* Sc₃RuRh₂Al₃ [P-62m]: r²SCAN Al quadrupolar coupling magnitude 5.17 MHz, highest-frequency Al NQR line 1.46 MHz
* Ti₄GeN₂ [Cmcm]: r²SCAN N quadrupolar coupling magnitude 0.570 MHz, highest-frequency N NQR line 0.528 MHz
* Mg₂TiTa₂O₈ [C2/c]: r2SCAN+U Ti quadrupolar coupling magnitude 30.1 MHz, highest-frequency Ti NQR line 6.12 MHz, principal EFG component V_zz at the Ta site 14.3 ×10²¹ V/m², η_Q(Ta) 0.53, Ta quadrupolar coupling magnitude 1099 MHz, highest-frequency Ta NQR line 229 MHz
* SrPd₂InGa₂ [P-3m1]: r²SCAN Pd quadrupolar coupling magnitude 14.0 MHz, highest-frequency Pd NQR line 4.21 MHz, principal EFG component V_zz at the In site 9.04 ×10²¹ V/m², η_Q(In) 0.00, In quadrupolar coupling magnitude 169 MHz, highest-frequency In NQR line 28.1 MHz
* Ir₂ZrIn [Pmmm]: r²SCAN In quadrupolar coupling magnitude 102 MHz, highest-frequency In NQR line 15.5 MHz
* SrLaCoO4 [Cmcm]: r2SCAN+U La quadrupolar coupling magnitude 39.5 MHz, highest-frequency La NQR line 8.41 MHz, principal EFG component V_zz at the Co site -0.93 ×10²¹ V/m², η_Q(Co) 0.18, Co quadrupolar coupling magnitude 9.43 MHz, highest-frequency Co NQR line 2.01 MHz
* MgNiSi [P4/nmm]: r²SCAN Ni quadrupolar coupling magnitude 1.78 MHz, highest-frequency Ni NQR line 0.888 MHz, principal EFG component V_zz at the Si site -0.21 ×10²¹ V/m², η_Q(Si) 0.00
* Ba₂Pd₄GaSn₃ [P-4m2]: r²SCAN Ga quadrupolar coupling magnitude 0.933 MHz, highest-frequency Ga NQR line 0.466 MHz
* Mn2Pd9In [P4/mmm]: r²SCAN In quadrupolar coupling magnitude 3.88 MHz, highest-frequency In NQR line 0.646 MHz
* ThRuGa₂ [P2₁/m]: r²SCAN Ru quadrupolar coupling magnitude 196 MHz, highest-frequency Ru NQR line 58.7 MHz, principal EFG component V_zz at the Ga site -5.21 ×10²¹ V/m², η_Q(Ga) 0.86, Ga quadrupolar coupling magnitude 21.6 MHz, highest-frequency Ga NQR line 12.0 MHz
* NaBCl₄ [I-42m]: r²SCAN B quadrupolar coupling magnitude 0.014 MHz, highest-frequency B NQR line 0.007 MHz, principal EFG component V_zz at the Cl site 21.6 ×10²¹ V/m², η_Q(Cl) 0.24, Cl quadrupolar coupling magnitude 42.8 MHz, highest-frequency Cl NQR line 21.6 MHz
* C₁₇H₁₃BF₂N₂O [P-1]: r2SCAN+rVV10 O quadrupolar coupling magnitude 8.45 MHz, highest-frequency O NQR line 2.52 MHz
* CsOsOBr₄ [C2/m]: r2SCAN+rVV10 O quadrupolar coupling magnitude 3.30 MHz, highest-frequency O NQR line 0.985 MHz
* TiV₂Pt [P4₂/mmc]: r²SCAN V quadrupolar coupling magnitude 1.71 MHz, highest-frequency V NQR line 0.362 MHz
* CaMgAu₄ [C2/m]: r²SCAN Mg quadrupolar coupling magnitude 0.697 MHz, highest-frequency Mg NQR line 0.192 MHz
* Cu₂Mo(NH₃)₄(CN)₈ [Fdd2]: r2SCAN+rVV10 Mo quadrupolar coupling magnitude 5.63 MHz, highest-frequency Mo NQR line 1.58 MHz
* Ti5NbBi2 [I4/mmm]: r²SCAN Bi quadrupolar coupling magnitude 29.7 MHz, highest-frequency Bi NQR line 4.94 MHz
* Ac₂NI₂Cl [Ibam]: r2SCAN+rVV10 Cl quadrupolar coupling magnitude 6.67 MHz, highest-frequency Cl NQR line 3.38 MHz
* Sc₂CoZn₃ [R-3m]: r²SCAN Co quadrupolar coupling magnitude 23.5 MHz, highest-frequency Co NQR line 5.03 MHz, principal EFG component V_zz at the Zn site -3.74 ×10²¹ V/m², η_Q(Zn) 0.39, Zn quadrupolar coupling magnitude 11.0 MHz, highest-frequency Zn NQR line 3.22 MHz
* CsNaAg2I4 [I222]: r2SCAN+rVV10 Na quadrupolar coupling magnitude 0.567 MHz, highest-frequency Na NQR line 0.288 MHz, principal EFG component V_zz at the Ag site -15.3 ×10²¹ V/m², η_Q(Ag) 0.07, principal EFG component V_zz at the I site 32.3 ×10²¹ V/m², η_Q(I) 0.19
* ZrPt7Ge2 [I4/mmm]: r²SCAN Ge quadrupolar coupling magnitude 2.41 MHz, highest-frequency Ge NQR line 0.402 MHz
* Li₄CrSbPo₂O₁₂ [P1]: r²SCAN Sb quadrupolar coupling magnitude 118 MHz, highest-frequency Sb NQR line 35.4 MHz
* Zr₃RuCu₂ [P-3m1]: r²SCAN Cu quadrupolar coupling magnitude 0.523 MHz, highest-frequency Cu NQR line 0.262 MHz
* CaEuI₄ [P2/m]: r2SCAN+rVV10 Eu quadrupolar coupling magnitude 44.6 MHz, highest-frequency Eu NQR line 12.4 MHz
* CaZn₁₀In [Pmmm]: r²SCAN In quadrupolar coupling magnitude 127 MHz, highest-frequency In NQR line 20.4 MHz
* BaSrRhZn [R3m]: r2SCAN+rVV10 Zn quadrupolar coupling magnitude 23.6 MHz, highest-frequency Zn NQR line 7.08 MHz
* ZrCu₂Ga₂ [I4/mmm]: r²SCAN Cu quadrupolar coupling magnitude 0.432 MHz, highest-frequency Cu NQR line 0.216 MHz, principal EFG component V_zz at the Ga site 2.17 ×10²¹ V/m², η_Q(Ga) 0.00, Ga quadrupolar coupling magnitude 8.99 MHz, highest-frequency Ga NQR line 4.50 MHz
* RbSbSeS [P-1]: r2SCAN+rVV10 S quadrupolar coupling magnitude 21.1 MHz, highest-frequency S NQR line 11.5 MHz
* NaLiTlF₅ [C2/c]: r²SCAN Li quadrupolar coupling magnitude 0.047 MHz, highest-frequency Li NQR line 0.026 MHz, principal EFG component V_zz at the Tl site 14.0 ×10²¹ V/m², η_Q(Tl) 0.90
* KSrBi [Pnma]: r2SCAN+rVV10 Sr quadrupolar coupling magnitude 14.9 MHz, highest-frequency Sr NQR line 2.46 MHz, principal EFG component V_zz at the Bi site 5.55 ×10²¹ V/m², η_Q(Bi) 0.15, Bi quadrupolar coupling magnitude 56.6 MHz, highest-frequency Bi NQR line 9.42 MHz
* Ti₂Rh₃Ge [Cmmm]: r²SCAN Ge quadrupolar coupling magnitude 17.9 MHz, highest-frequency Ge NQR line 2.95 MHz
* CsErTa6Cl18 [P-31c]: r2SCAN+rVV10 Ta quadrupolar coupling magnitude 732 MHz, highest-frequency Ta NQR line 157 MHz